Calculated properties

Formula, Space group, System, Method, Remark, Result, lab value
tetragonal Na2KPO4, #121, on the lattice of KNa2AsO4, HLE17, -, computed minimum direct energy gap 5.770 eV, -
hexagonal MoVTe4, #187, -, r2SCAN+rVV10, -, total magnetic moment per atom 0.17 μB/atom, -
monoclinic SnGeS3, #14, "sulfur-on-tin antisite defect, in the growth that favours it most", r2SCAN+rVV10 with HSE06 band edges, further charges may be stable, E_form (E_F at midgap) 1.99 eV, -
cubic Cu5Mg, #216, "neutral copper monovacancy (6-fold site), 48-atom cell", r2SCAN+D4, -, DOS within ~0.4 eV of E_F 0.340 states/eV per atom, -
rhombohedral Mg9LaSr2, #166, -, DFT (r2SCAN), -, unscreened free-carrier plasma energy ħω_p 3.49 eV; minimum unscreened plasma energy over polarizations 3.38 eV; lowest plasmon frequency 9.94 eV; negative of the ratio of the real to the imaginary part of the permittivity at 633 nm 0.91; absorptance averaged over the solar spectrum in the opaque limit 30 %; VLT (10 nm film) 36 %, -
orthorhombic MnBiAg2S4, #31, -, DFT (r2SCAN), -, bulk modulus 46 GPa, -
P-4m2 AlGaAs2(112) [zincblende (110)] on F-43m HoNiSb(110), -, -, r2SCAN+rVV10, -, W_sep 1.39 J/m2; shortest interatomic distance across the interface 2.37 Å; interface dipole barrier 0.94 eV, -
Ni, -, -, DFT (PBEsol), -, formation energy 0.00 eV per atom, -
tetragonal NbTaN, #129, -, DFT (PBEsol), -, lowest ω_opt(Γ) (< 0 if imaginary) 99.98 cm^-1, -
monoclinic C10H19Cl2N5O2, #4, -, r2SCAN+rVV10, -, electron density-of-states effective mass 10 m_0; effective density of states at the conduction band edge at 300 K 7.9e+20 cm⁻³; ΔE to next CB 0.05 eV; valence-band hole effective mass 18 m_0; m_h* (DOS) 13 m_0; effective valence band density of states (300 K) 1.1e+21 cm⁻³, -
orthorhombic MgF2, #60, -, DFT (r2SCAN), -, dominant Raman mode frequency 188 cm^-1; % of total integrated Raman intensity in the dominant peak 56; absolute Raman scattering efficiency of the strongest line 1.2 ×10⁻⁹ per cm per sr; Raman efficiency (total) 2.1 ×10⁻⁹ per cm per sr; mean ε_∞ 1.97, "MgF2 (rutile, P42/mnm): electronic permittivity = 1.9"
Ac2CuAlO6, P4/mmm, -, r2SCAN shifted to the HSE06 gap, -, "refractive index extrapolated to infinite wavelength 2.59; clamped-ion dielectric permittivity ε(∞) 6.71; index of refraction n for 589 nm light 3.37; optical anisotropy Δn in the long-wavelength limit 0.428; birefringence at 589 nm 1.176; E_onset (direct absorption, α = 1/μm) 2.27 eV", -